DFT results

With r2SCAN+D3(BJ), we obtain for C4H12Ag2N4O8Pt in #14 (0.5 GPa) (remark: doubtful) a direction-averaged hole mass m_h (harmonic mean) of 0.998 m0.
Calculations on IMgSSbSe in #12 with LDA yield a direction-averaged hole mass m_h (harmonic mean) of 0.707 m0 and a mixing energy relative to MgSbSe2I and MgSbS2I in the C2/m structure of -3.332 meV/atom.
With TASK, we obtain for CClN in #59 (1.5 GPa) (remark: doubtful) a direction-averaged hole mass m_h (harmonic mean) of 3.746 m0.
With r2SCAN, we obtain for MgHg2ZnTe4 in P3m1 a direction-averaged hole mass m_h (harmonic mean) of 0.148 m0.
With TASK, we obtain for LiAcPb2Se4 in I4/mmm a direction-averaged hole mass m_h (harmonic mean) of 0.182 m0.
With PBEsol, we obtain for ClO2Rb in #15 a direction-averaged hole mass m_h (harmonic mean) of 3.854 m0.
Calculations on AuNaS in #63 with r2SCAN yield a direction-averaged hole mass m_h (harmonic mean) of 0.789 m0.
With optB88-vdW, we obtain for ordered In0.2Ga0.4Al0.4As in #160 a direction-averaged hole mass m_h (harmonic mean) of 0.126 m0.
Calculations on orthorhombic MgSiN2 in Pna21 with mBJ yield a direction-averaged hole mass m_h (harmonic mean) of 1.661 m0.
Calculations on AlAuCuInTe4 in #82 with r2SCAN yield a direction-averaged hole mass m_h (harmonic mean) of 0.125 m0, a Voigt–Reuss–Hill shear modulus of 20.82 GPa, an E_Hill of 55.16 GPa, a mixing energy relative to Cu2InAlTe4 and Au2InAlTe4 in the I-42m structure of -2.323 meV/atom, a polycrystalline Poisson's ratio ν (Hill average) of 0.325 and a longitudinal sound velocity v_l (polycrystalline) of 3.572 km s⁻¹.
With optB86b-vdW, we obtain for BeCd2O3 in Imm2 (remark: doubtful) a direction-averaged hole mass m_h (harmonic mean) of 0.356 m0.
Calculations on RbKC2O2 in Cmcm with PBEsol+D3(BJ) (remark: doubtful) yield a direction-averaged hole mass m_h (harmonic mean) of 2.576 m0.
With rev-vdW-DF2, we obtain for ClSeY in #59 (in the YSCl lattice) (remark: doubtful) a direction-averaged hole mass m_h (harmonic mean) of 0.610 m0.
With r2SCAN+D3(BJ), we obtain for MoS3SeTe2W2 in #8 a direction-averaged hole mass m_h (harmonic mean) of 0.863 m0 and a mixing energy relative to W2MoS4Te2 and W2MoSe4Te2 in the Cm structure of -6.577 meV/atom.
Calculations on Be2Hg3Se2Te3 in #160 with MGGAC yield a direction-averaged hole mass m_h (harmonic mean) of 0.284 m0.
With M06-SX, we obtain for B2AlInPAs3 in Cm a direction-averaged hole mass m_h (harmonic mean) of 0.270 m0.
Calculations on Nb3TeBr7 in P3m1 (on the lattice of Nb3TeI7) with TASK (remark: doubtful) yield a direction-averaged hole mass m_h (harmonic mean) of 2.662 m0.
Calculations on Ag3Al2O6Sc in #12 with BEEF-vdW (remark: doubtful) yield a direction-averaged hole mass m_h (harmonic mean) of 2.395 m0.
Calculations on CdTiWO6 in P-31c with OFR2 yield a direction-averaged hole mass m_h (harmonic mean) of 1.046 m0.
Calculations on Cs4SeS5 in Cm with r2SCAN+D4 yield a direction-averaged hole mass m_h (harmonic mean) of 3.479 m0.
Calculations on Nb2O6Sr in #12 with MGGAC (remark: doubtful) yield a direction-averaged hole mass m_h (harmonic mean) of 1.418 m0.
Calculations on CsLuO2 in P63/mmc with r2SCAN yield a direction-averaged hole mass m_h (harmonic mean) of 1.247 m0.
With HLE17, we obtain for Sc2GaAlN4 in P4/mmm a direction-averaged hole mass m_h (harmonic mean) of 0.313 m0.
Calculations on Pb2SeSnTe3Zn in #6 with r2SCAN yield a direction-averaged hole mass m_h (harmonic mean) of 0.207 m0, a highest Γ-point phonon frequency of the simulation cell of 153.2 cm-1 and a mixing energy relative to Pb3ZnSeTe3 and Sn3ZnSeTe3 in the Amm2 structure of -1.088 meV/atom.